Simulation summary

LaRhPdSnSb (space group P4/nmm)
functional: DFT (r2SCAN)
theoretical energy gap including spin-orbit interaction: 0.00 eV

NaGdFe2Ti4O12 (space group P42mc)
functional: a learned potential, harmonic, on a structure that the potential relaxed and DFT didn't
MLIP-predicted lowest ω_opt(Γ) (< 0 if imaginary): 80 cm^-1
ML-potential frequency of the top Gamma-point phonon excluding the LO shift: 809 cm^-1
minimum phonon frequency over cell-doubling q-points with a machine-learned interatomic potential (negative values denote imaginary frequencies): 71 cm^-1
largest imaginary phonon frequency from a machine-learning potential (given as negative, 0 if none): 0 cm^-1
upper limit of the phonon spectrum predicted by an ML potential: 830 cm^-1
first moment of the normalised phonon DOS from a machine-learned potential: 354 cm^-1

Fe6Ga2N (space group P4/mmm)
functional: DFT (r2SCAN)
theoretical energy gap: 0.00 eV

Bi2Sn3Se6 (space group R-3m)
functional: r2SCAN+rVV10
shear modulus G: 24.8 GPa
elastic modulus: 62.0 GPa
Poisson ratio: 0.25
theoretical density: 6.76 g/cc
K: 40.0 GPa
universal anisotropy index A^U: 1.4
experiment: Bi2Sn3Se6 (orthorhombic): density = 6.883 g/cm³ (calculated from X-ray cell)

HfP2O6F2 (space group P-3m1)
functional: r2SCAN+rVV10
cohesive energy with SOC: 5.94 eV/atom

Sc3RhInGa2Ge2 (space group Amm2)
functional: DFT (r2SCAN)
principal component of the electric field gradient at the gallium site: -9.17 ×10²¹ V/m²
EFG asymmetry parameter η at the Ga site: 0.37
magnitude of CQ(Ga): 37.9 MHz
frequency of the uppermost Ga NQR line: 19.4 MHz
principal component of the electric field gradient at the germanium site: -8.10 ×10²¹ V/m²
EFG asymmetry parameter η at the Ge site: 0.07

CoPt3 (space group Cmmm)
functional: DFT (r2SCAN)
average interband ε₂ between 800 and 2500 nm: 52

LuCu4Al8 (space group I4/mmm)
functional: DFT (r2SCAN)
elastic tensor component C11: 210 GPa
elastic tensor component C12: 73.5 GPa
elastic tensor component C13: 61.8 GPa
elastic tensor component C33: 225 GPa
elastic tensor component C44: 66.1 GPa
elastic tensor component C66: 82.8 GPa

BeTe(110) [F-43m] covered by Fe(110) [Im-3m]
functional: r2SCAN+rVV10 with HSE06 band edges
remark: this method failed a lab check: a barrier's change between two metals on one substrate
Schottky barrier height for electrons: 1.18 eV
Schottky barrier height for holes: 1.20 eV

CoPdPt (space group Cmcm)
functional: DFT (r2SCAN)
Co–Co nearest-neighbor distance: 2.37 Å
first-neighbor distance r(Co–Pd): 2.51 Å
first-neighbor distance r(Co–Pt): 2.63 Å

C24H16CuF6O4 (space group P-1)
functional: r2SCAN+rVV10 shifted to the HSE06 gap
589 nm refractive index for polarization 46° off the c-axis: 1.52
589 nm refractive index along an indicatrix axis inclined at 40° to b: 1.87
n(589 nm) at 37° from the a axis: 2.11

thortveitite-type indium germanate
functional: r2SCAN+rVV10
ΔHf: -1.89 eV/atom

Al5O3N3 (space group Pmm2)
functional: hybrid DFT (HSE06)
theoretical energy gap: 5.04 eV

LaMg2InSn (space group I4mm)
functional: DFT (r2SCAN)
5p-projected electron count per In site in the occupied bands: 3.0
centroid of the occupied In 5p PDOS (EF = 0): -2.20 eV
5s-projected electron count per Sn site in the occupied bands: 1.5
centroid of the occupied Sn 5s PDOS (EF = 0): -7.88 eV
5p-projected electron count per Sn site in the occupied bands: 3.6
centroid of the occupied Sn 5p PDOS (EF = 0): -2.56 eV

La2AlI2 (space group P-3m1)
functional: DFT (r2SCAN)
ωp,mid/ωp,max (principal values): 1
integrated solar absorptance A_sol of an optically flat surface: 68 %
visible light transmittance of a film 200 nm thick: 1 %
plasmonic figure of merit −ε′/ε″ at 555 nm: 0.00
reflectance R at λ = 555 nm: 24 %
absolute reflectance anisotropy between polarizations at 555 nm: 17 points

C12H16CaK2N12O16 (space group C2/m), O vacancy defect (VO), site 4h at 0 0.39 0.5
functional: r2SCAN+rVV10 with HSE06 band edges
remark: further charges may be stable
photoluminescence linewidth at 300 K for recombination of a conduction-band electron with the defect in charge state +1: 1.31 eV